Simulation summary

KRbSn2O3 [R-3m, no. 166]; MACE-MPA-0 (machine-learned potential); unit-cell volume (hexagonal axes, 21 atoms) 514.8 Å³; volume per atom 24.52 Å³
Pd8CdAu7Bi2 [Cm, no. 8]; PBEsol; volume of the conventional unit cell 604.7 Å³; number of formula units Z 2
Ag2Te3 [R-3m, no. 166]; LDA; volume of the unit cell (hexagonal axes, Z = 3) 370.3 Å³
Li2TlBiO4 [I-42m, no. 121]; r2SCAN+D4; cell volume 206.9 Å³; number of formula units Z 2
Sc2Pd2HgAu [Amm2]; HSE06; unit cell volume (12 atoms) 216.7 Å³; volume per atom 18.06 Å³
TiTaSiGe [Pmn2_1, no. 31]; PET-OMat-S (machine-learned potential); unit cell volume 130.0 Å³; number of atoms in the cell 8; volume per atom 16.25 Å³
CaLu2HfO4F4 [I-4, no. 82]; r²SCAN; conventional cell volume (Z = 2) 299.8 Å³
Au4SnSb [C2/m, no. 12]; HSE06; volume of the conventional unit cell 254.4 Å³; number of formula units Z 2
Ba4AuGa [P4/mmm, no. 123]; r²SCAN; conventional cell volume 260.9 Å³; number of atoms in the cell 6
Ge2TeS [Pm, no. 6]; LDA; volume of the conventional unit cell 93.01 Å³; number of formula units Z 1
La3Pt2CuIn3 [P-62m, no. 189]; GAM; volume of the conventional unit cell 226.2 Å³; number of formula units Z 1
Sr2CaMg3 [P4/mmm]; BLYP; cell volume 214.7 Å³; number of atoms in the cell 6; volume per atom 35.78 Å³
ScAlO3 [C2/c]; PBEsol; volume of the unit cell 189.0 Å³; number of atoms in the cell 20
GeSb2Te4 [R3m]; rev-vdW-DF2; unit cell volume (hexagonal axes, Z = 3) 655.3 Å³
Sr2SbVO6 [Fm-3m, no. 225]; PET-OMat-S (machine-learned potential); unit cell volume (40 atoms) 521.4 Å³
La2RhNiB2N2 [P-4m2, no. 115]; BLYP; unit-cell volume 113.8 Å³; number of atoms in the cell 8
RbCoF3 [P4/mmm]; optB86b-vdW; volume of the conventional unit cell 69.15 Å³; number of formula units Z 1; volume per atom 13.83 Å³
In2Al3N2As3 [R3m, no. 160]; PBEsol; conventional cell volume (hexagonal axes, 30 atoms) 582.2 Å³
TaIr2Cu [Immm, no. 71]; GAM; unit cell volume 117.4 Å³; number of atoms in the cell 8
SrIr2B2 [Fddd, no. 70]; HSE06; volume of the conventional unit cell (Z = 8) 605.7 Å³; volume per atom 15.14 Å³
InO [I4/mmm, no. 139]; OFR2; volume of the conventional unit cell 145.1 Å³; number of formula units Z 4
Sc4Mg3Zn [P4/mmm, no. 123]; r²SCAN; unit-cell volume 176.2 Å³; number of atoms in the cell 8
MgCo2NiB2 [P6_222, no. 180]; r²SCAN; unit cell volume 174.4 Å³; number of formula units Z 3
CaLa2NpN4 [Fmm2, no. 42]; r²SCAN; volume of the unit cell (32 atoms) 548.8 Å³; volume per atom 17.15 Å³
MoPtSe4 [P-6m2, no. 187]; r2SCAN+rVV10; unit cell volume 127.6 Å³; number of atoms in the cell 6; volume per atom 21.26 Å³
SnTaS2 [P63/mmc]; PBE; volume of the unit cell (8 atoms) 170.8 Å³
NiZn2Ga [P6_3/mmc, no. 194]; PBEsol; cell volume V (8 atoms) 108.6 Å³
ScB4Al3N8 [Pm, no. 6]; r²SCAN; conventional cell volume 139.7 Å³; number of atoms in the cell 16
SnGe [P6_3mc, no. 186]; r²SCAN; unit cell volume 115.1 Å³; number of atoms in the cell 4
Li2CuPb [F-43m]; r²SCAN; cell volume 262.3 Å³; number of formula units Z 4
defect chalcopyrite ZnGa2Te4; HSE06+D3; conventional cell volume 403.9 Å³; number of atoms in the cell 14
LuIn2Al [P4/mmm, no. 123]; PET-OMAD-S (machine-learned potential); unit-cell volume (Z = 1) 86.30 Å³